Calculated properties

According to r²SCAN with HSE06 band edges, a missing oxygen atom (VO) in strontium molybdate (space group P2$_1$/c, #14) (4e (0.12, 0.65, 0.61)) has a zero-phonon line for hole capture in charge state +1 of 3.95 eV, a lattice relaxation energy for hole capture by the +1 charge state of 0.99 eV, a ⟨ħω⟩ (h⁺ capture, initial q = +1) of 71 meV, a classical barrier ΔE$_b$ for non-radiative hole capture in the +1 charge state of 2.21 eV, a PL peak position for radiative hole capture by the +1 charge state of 2.96 eV and an emission linewidth at 300 K for hole capture by the +1 charge state of 0.67 eV.

At the DFT-HSE06 level, an arsenic interstitial (As$_\text{i}$) in ordered AlSb$_{0.5}$As$_{0.5}$ (space group P$\bar{4}$m2, #115) shows a ZPL (e⁻ capture at q = 0) of 0.55 eV, a relaxation energy for electron capture in charge state 0 of 0.29 eV, an average phonon energy for electron capture in charge state 0 of 23 meV, a lower limit on the Huang–Rhys factor for electron capture by a center of charge 0 of 12.8 and a classical electron capture barrier ΔE$_b$ (initial charge 0) of 0.06 eV.

At the r²SCAN with HSE06 band edges level, a vanadium dopant on a gallium site in Ga$_3$O$_3$(PO$_4$) (space group R3m, #160) shows a zero-phonon line for hole capture in charge state 0 of 3.11 eV, a lattice relaxation energy for hole capture by the 0 charge state of 1.08 eV, a ⟨ħω⟩ (h⁺ capture, initial q = 0) of 90 meV, a lower limit of the Huang-Rhys parameter for hole capture at q = 0 of 12.0 and a PL peak position for radiative hole capture by the 0 charge state of 2.02 eV.

According to r²SCAN with HSE06 band edges, Co on Y's site in Y4Al2O9 (space group P21/c) (site 4e at 0.28 0.09 0.81) has a ZPL (e⁻ capture at q = 0) of 3.32 eV, a relaxation energy for electron capture in charge state 0 of 1.23 eV, an average phonon energy for electron capture in charge state 0 of 66 meV, a lower limit on the Huang–Rhys factor for electron capture by a center of charge 0 of 18.5, a classical electron capture barrier ΔE$_b$ (initial charge 0) of 0.89 eV and a luminescence band maximum for radiative capture of an electron by the defect with charge 0 of 2.09 eV.

According to DFT-HSE06, a chlorine dopant on an oxygen site (ClO) in ε-molybdenum trioxide (2e (0.23, 0.25, 0.45)) (remark: further charges may be stable) has a zero-phonon line for hole capture in charge state 0 of 2.37 eV, a lattice relaxation energy for hole capture by the 0 charge state of 0.69 eV, a ⟨ħω⟩ (h⁺ capture, initial q = 0) of 84 meV, a lower limit of the Huang-Rhys parameter for hole capture at q = 0 of 8.2, a classical barrier ΔE$_b$ for non-radiative hole capture in the 0 charge state of 1.01 eV and a PL peak position for radiative hole capture by the 0 charge state of 1.67 eV.

At the r²SCAN with HSE06 band edges level, a missing nitrogen atom (VN) in ordered In$_{0.5}$Al$_{0.5}$N (space group Pna2$_1$, #33) (site 4a: 0.1 0.15 0.41) shows a ZPL (e⁻ capture at q = +2) of 2.10 eV, a relaxation energy for electron capture in charge state +2 of 0.76 eV, an average phonon energy for electron capture in charge state +2 of 39 meV, a lower limit on the Huang–Rhys factor for electron capture by a center of charge +2 of 19.6, a classical electron capture barrier ΔE$_b$ (initial charge +2) of 0.58 eV and a luminescence band maximum for radiative capture of an electron by the defect with charge +2 of 1.33 eV.

At the r²SCAN with HSE06 band edges level, an interstitial hydrogen atom (H$_\text{i}$) in neodymium iodate (space group P2$_1$/c, #14) (remark: further charges may be stable) shows a zero-phonon line for hole capture in charge state -1 of 3.25 eV, a lattice relaxation energy for hole capture by the -1 charge state of 1.13 eV, a ⟨ħω⟩ (h⁺ capture, initial q = -1) of 49 meV, a classical barrier ΔE$_b$ for non-radiative hole capture in the -1 charge state of 1.00 eV, a PL peak position for radiative hole capture by the -1 charge state of 2.12 eV and an emission linewidth at 300 K for hole capture by the -1 charge state of 0.64 eV.

At the r²SCAN with HSE06 band edges level, a fluorine dopant on a germanium site (FGe) in zinc-blende Ge$_{0.5}$Si$_{0.5}$ shows a zero-phonon line for hole capture in charge state -1 of 0.56 eV and an emission linewidth at 300 K for hole capture by the -1 charge state of 0.22 eV.

At the r²SCAN with HSE06 band edges level, a calcium interstitial (Ca$_\text{i}$) in CaAg$_2$O$_4$ (space group I4$_1$/a, #88) (remark: further charges may be stable) shows a zero-phonon line for hole capture in charge state +1 of 1.27 eV, a lattice relaxation energy for hole capture by the +1 charge state of 0.49 eV, a PL peak position for radiative hole capture by the +1 charge state of 0.79 eV and an emission linewidth at 300 K for hole capture by the +1 charge state of 0.39 eV.

At the r²SCAN+rVV10 with HSE06 band edges level, a tantalum dopant on a hafnium site (TaHf) in hafnium tetraiodide (space group C2/c, #15) shows a ZPL (e⁻ capture at q = +1) of 1.51 eV, a relaxation energy for electron capture in charge state +1 of 0.20 eV, an average phonon energy for electron capture in charge state +1 of 19 meV, a lower limit on the Huang–Rhys factor for electron capture by a center of charge +1 of 10.7, a classical electron capture barrier ΔE$_b$ (initial charge +1) of 2.19 eV and a luminescence band maximum for radiative capture of an electron by the defect with charge +1 of 1.32 eV.

According to r²SCAN with HSE06 band edges, titanium on the lead site (TiPb) in pre-perovskite lead titanate (remark: further charges may be stable) has a zero-phonon line for hole capture in charge state +1 of 2.87 eV, a lattice relaxation energy for hole capture by the +1 charge state of 0.94 eV, a ⟨ħω⟩ (h⁺ capture, initial q = +1) of 76 meV, a lower limit of the Huang-Rhys parameter for hole capture at q = +1 of 12.3, a classical barrier ΔE$_b$ for non-radiative hole capture in the +1 charge state of 1.00 eV and a PL peak position for radiative hole capture by the +1 charge state of 1.94 eV.

At the r²SCAN with HSE06 band edges level, a missing lanthanum atom (VLa) in La$_3$CuGeS$_7$ (space group P6$_3$, #173) (remark: further charges may be stable) shows a ZPL (e⁻ capture at q = -2) of 1.33 eV, a relaxation energy for electron capture in charge state -2 of 0.39 eV, an average phonon energy for electron capture in charge state -2 of 23 meV, a lower limit on the Huang–Rhys factor for electron capture by a center of charge -2 of 17.0, a classical electron capture barrier ΔE$_b$ (initial charge -2) of 0.56 eV and a luminescence band maximum for radiative capture of an electron by the defect with charge -2 of 0.94 eV.

According to r²SCAN with HSE06 band edges, F on O's site in InNbO4 (space group P2/c) (site 4g at 0.24 0.12 0.6) (remark: further charges may be stable) has a zero-phonon line for hole capture in charge state 0 of 3.89 eV, a lattice relaxation energy for hole capture by the 0 charge state of 0.85 eV, a ⟨ħω⟩ (h⁺ capture, initial q = 0) of 75 meV, a lower limit of the Huang-Rhys parameter for hole capture at q = 0 of 11.3, a classical barrier ΔE$_b$ for non-radiative hole capture in the 0 charge state of 2.73 eV and a PL peak position for radiative hole capture by the 0 charge state of 3.04 eV.

At the r²SCAN+rVV10 with HSE06 band edges level, a silicon interstitial (Si$_\text{i}$) in silicon diselenide (space group P2$_1$/c, #14) shows a ZPL (e⁻ capture at q = +1) of 2.16 eV, a relaxation energy for electron capture in charge state +1 of 0.38 eV, an average phonon energy for electron capture in charge state +1 of 24 meV, a lower limit on the Huang–Rhys factor for electron capture by a center of charge +1 of 15.5, a classical electron capture barrier ΔE$_b$ (initial charge +1) of 2.12 eV and a luminescence band maximum for radiative capture of an electron by the defect with charge +1 of 1.79 eV.

According to r²SCAN+rVV10 with HSE06 band edges, a phosphorus interstitial (P$_\text{i}$) in fibrous red phosphorus (P) has a ZPL (e⁻ capture at q = 0) of 1.22 eV, a relaxation energy for electron capture in charge state 0 of 0.64 eV, a luminescence band maximum for radiative capture of an electron by the defect with charge 0 of 0.58 eV and a PL FWHM (300 K, electron capture, initial charge 0) of 0.44 eV.

At the r²SCAN with HSE06 band edges level, a missing oxygen atom (VO) in lanthanum copper oxyselenide (space group P4/nmm, #129) (remark: further charges may be stable) shows a ZPL (e⁻ capture at q = +2) of 1.78 eV, a relaxation energy for electron capture in charge state +2 of 0.46 eV, an average phonon energy for electron capture in charge state +2 of 34 meV, a lower limit on the Huang–Rhys factor for electron capture by a center of charge +2 of 13.7, a classical electron capture barrier ΔE$_b$ (initial charge +2) of 0.93 eV and a luminescence band maximum for radiative capture of an electron by the defect with charge +2 of 1.31 eV.

According to r²SCAN+rVV10 with HSE06 band edges, lanthanum on the magnesium site (LaMg) in LaMg$_3$Bi$_3$ (space group R$\bar{3}$, #148) has a zero-phonon line for hole capture in charge state 0 of 0.70 eV, a lattice relaxation energy for hole capture by the 0 charge state of 0.15 eV, a ⟨ħω⟩ (h⁺ capture, initial q = 0) of 15 meV, a lower limit of the Huang-Rhys parameter for hole capture at q = 0 of 10.1, a classical barrier ΔE$_b$ for non-radiative hole capture in the 0 charge state of 0.51 eV and a PL peak position for radiative hole capture by the 0 charge state of 0.55 eV.

At the r²SCAN+rVV10 with HSE06 band edges level, F on Se's site in MoSeS (space group P-3m1) shows a ZPL (e⁻ capture at q = +1) of 0.89 eV, a relaxation energy for electron capture in charge state +1 of 0.31 eV, an average phonon energy for electron capture in charge state +1 of 24 meV, a lower limit on the Huang–Rhys factor for electron capture by a center of charge +1 of 13.2, a classical electron capture barrier ΔE$_b$ (initial charge +1) of 0.27 eV and a luminescence band maximum for radiative capture of an electron by the defect with charge +1 of 0.58 eV.

According to r²SCAN with HSE06 band edges, a missing germanium atom (VGe) in GeAs$_2$O$_4$ (space group P2$_1$/c, #14) (remark: further charges may be stable) has a ZPL (e⁻ capture at q = -1) of 2.31 eV, a relaxation energy for electron capture in charge state -1 of 1.15 eV, an average phonon energy for electron capture in charge state -1 of 63 meV, a lower limit on the Huang–Rhys factor for electron capture by a center of charge -1 of 18.3, a classical electron capture barrier ΔE$_b$ (initial charge -1) of 0.29 eV and a luminescence band maximum for radiative capture of an electron by the defect with charge -1 of 1.16 eV.

At the r²SCAN with HSE06 band edges level, a missing barium atom (VBa) in barium cyanamide (space group R$\bar{3}$c, #167) (remark: further charges may be stable; By its imaginary polar vibration the perfect crystal would distort at 0 K, and these numbers are for the undistorted form) shows a ZPL (e⁻ capture at q = -1) of 1.74 eV, a relaxation energy for electron capture in charge state -1 of 0.83 eV, an average phonon energy for electron capture in charge state -1 of 48 meV, a lower limit on the Huang–Rhys factor for electron capture by a center of charge -1 of 17.2, a classical electron capture barrier ΔE$_b$ (initial charge -1) of 0.25 eV and a luminescence band maximum for radiative capture of an electron by the defect with charge -1 of 0.91 eV.

At the r²SCAN+rVV10 with HSE06 band edges level, an oxygen dopant on a phosphorus site (OP) in wurtzite indium phosphide shows a zero-phonon line for hole capture in charge state 0 of 1.04 eV, a lattice relaxation energy for hole capture by the 0 charge state of 0.15 eV, a ⟨ħω⟩ (h⁺ capture, initial q = 0) of 27 meV, a lower limit of the Huang-Rhys parameter for hole capture at q = 0 of 5.5, a classical barrier ΔE$_b$ for non-radiative hole capture in the 0 charge state of 1.35 eV and a PL peak position for radiative hole capture by the 0 charge state of 0.89 eV.

According to r²SCAN with HSE06 band edges, Cu on Nb's site in CuNb3O8 (space group P21/c) (site 4e at 0.25 0.75 0.42) (remark: further charges may be stable) has a zero-phonon line for hole capture in charge state -4 of 1.05 eV, a lattice relaxation energy for hole capture by the -4 charge state of 0.21 eV, a ⟨ħω⟩ (h⁺ capture, initial q = -4) of 43 meV, a lower limit of the Huang-Rhys parameter for hole capture at q = -4 of 5.0, a classical barrier ΔE$_b$ for non-radiative hole capture in the -4 charge state of 0.83 eV and a PL peak position for radiative hole capture by the -4 charge state of 0.84 eV.

According to r²SCAN with HSE06 band edges, a missing platinum atom (VPt) in MgPdPt$_2$O$_6$ (space group Cmmm, #65) has a zero-phonon line for hole capture in charge state -3 of 1.43 eV, a lattice relaxation energy for hole capture by the -3 charge state of 0.11 eV, a PL peak position for radiative hole capture by the -3 charge state of 1.32 eV and an emission linewidth at 300 K for hole capture by the -3 charge state of 0.18 eV.

At the r²SCAN with HSE06 band edges level, a lanthanum dopant on a calcium site (LaCa) in Ca$_4$TiN$_4$ (space group P$\bar{1}$, #2) (2i site at (0.26, 0.77, 0.52)) (remark: further charges may be stable) shows a zero-phonon line for hole capture in charge state 0 of 2.24 eV, a lattice relaxation energy for hole capture by the 0 charge state of 0.54 eV, a ⟨ħω⟩ (h⁺ capture, initial q = 0) of 48 meV and a PL peak position for radiative hole capture by the 0 charge state of 1.71 eV.

At the r²SCAN with HSE06 band edges level, a carbon dopant on an oxygen site (CO) in dysprosium oxide (space group P$\bar{3}$m1, #164) (site 1a: 0 0 0) (remark: further charges may be stable) shows a ZPL (e⁻ capture at q = 0) of 2.99 eV, a relaxation energy for electron capture in charge state 0 of 0.79 eV, an average phonon energy for electron capture in charge state 0 of 49 meV, a lower limit on the Huang–Rhys factor for electron capture by a center of charge 0 of 16.0, a classical electron capture barrier ΔE$_b$ (initial charge 0) of 1.54 eV and a luminescence band maximum for radiative capture of an electron by the defect with charge 0 of 2.21 eV.

According to r²SCAN with HSE06 band edges, a dysprosium dopant on a calcium site (DyCa) in cuspidine (Ca$_4$Si$_2$O$_7$F$_2$) (4e (0.03, 0.08, 0.32)) has a zero-phonon line for hole capture in charge state 0 of 5.60 eV, a lattice relaxation energy for hole capture by the 0 charge state of 1.19 eV, a ⟨ħω⟩ (h⁺ capture, initial q = 0) of 61 meV, a lower limit of the Huang-Rhys parameter for hole capture at q = 0 of 19.6, a classical barrier ΔE$_b$ for non-radiative hole capture in the 0 charge state of 4.09 eV and a PL peak position for radiative hole capture by the 0 charge state of 4.41 eV.

At the r²SCAN with HSE06 band edges level, an oxygen dopant on a nitrogen site (ON) in Ba$_4$TiN$_4$ (space group P$\bar{1}$, #2) (2i site at (0.46, 0.18, 0.13)) (remark: further charges may be stable) shows a zero-phonon line for hole capture in charge state 0 of 1.25 eV, a lattice relaxation energy for hole capture by the 0 charge state of 0.40 eV, a ⟨ħω⟩ (h⁺ capture, initial q = 0) of 32 meV, a lower limit of the Huang-Rhys parameter for hole capture at q = 0 of 12.5, a classical barrier ΔE$_b$ for non-radiative hole capture in the 0 charge state of 0.44 eV and a PL peak position for radiative hole capture by the 0 charge state of 0.85 eV.

At the r²SCAN with HSE06 band edges level, a missing sulfur atom (VS) in monoclinic sodium antimony disulfide shows a ZPL (e⁻ capture at q = +2) of 1.24 eV, a relaxation energy for electron capture in charge state +2 of 0.49 eV, an average phonon energy for electron capture in charge state +2 of 15 meV, a lower limit on the Huang–Rhys factor for electron capture by a center of charge +2 of 31.9, a classical electron capture barrier ΔE$_b$ (initial charge +2) of 0.28 eV and a luminescence band maximum for radiative capture of an electron by the defect with charge +2 of 0.75 eV.

At the r²SCAN+rVV10 with HSE06 band edges level, a barium dopant on a rubidium site (BaRb) in Rb$_2$SrThS$_4$ (space group P2/m, #10) (1e (0.5, 0.5, 0)) (remark: further charges may be stable) shows a zero-phonon line for hole capture in charge state 0 of 2.91 eV, a lattice relaxation energy for hole capture by the 0 charge state of 0.38 eV, a ⟨ħω⟩ (h⁺ capture, initial q = 0) of 28 meV, a lower limit of the Huang-Rhys parameter for hole capture at q = 0 of 13.8, a classical barrier ΔE$_b$ for non-radiative hole capture in the 0 charge state of 4.16 eV and a PL peak position for radiative hole capture by the 0 charge state of 2.52 eV.

According to r²SCAN with HSE06 band edges, a phosphorus dopant on a silicon site (PSi) in SrGa$_2$Si$_2$O$_8$ (space group P2$_1$/c, #14) (4e (0.45, 0.7, 0.06)) (remark: further charges may be stable) has a zero-phonon line for hole capture in charge state 0 of 5.06 eV, a lattice relaxation energy for hole capture by the 0 charge state of 2.41 eV, a ⟨ħω⟩ (h⁺ capture, initial q = 0) of 54 meV, a lower limit of the Huang-Rhys parameter for hole capture at q = 0 of 44.6, a classical barrier ΔE$_b$ for non-radiative hole capture in the 0 charge state of 0.72 eV and a PL peak position for radiative hole capture by the 0 charge state of 2.64 eV.

According to r²SCAN with HSE06 band edges, a gallium interstitial (Ga$_\text{i}$) in monoclinic gallium(III) selenide has a zero-phonon line for hole capture in charge state +2 of 1.13 eV, a lattice relaxation energy for hole capture by the +2 charge state of 0.47 eV, a ⟨ħω⟩ (h⁺ capture, initial q = +2) of 21 meV, a lower limit of the Huang-Rhys parameter for hole capture at q = +2 of 22.2, a classical barrier ΔE$_b$ for non-radiative hole capture in the +2 charge state of 0.23 eV and a PL peak position for radiative hole capture by the +2 charge state of 0.65 eV.

According to r²SCAN with HSE06 band edges, gallium on the mercury site (GaHg) in TlHgGaF$_6$ (space group P312, #149) (remark: further charges may be stable) has a zero-phonon line for hole capture in charge state 0 of 1.84 eV, a lattice relaxation energy for hole capture by the 0 charge state of 1.35 eV, a ⟨ħω⟩ (h⁺ capture, initial q = 0) of 33 meV, a lower limit of the Huang-Rhys parameter for hole capture at q = 0 of 40.6 and a classical barrier ΔE$_b$ for non-radiative hole capture in the 0 charge state of 0.05 eV.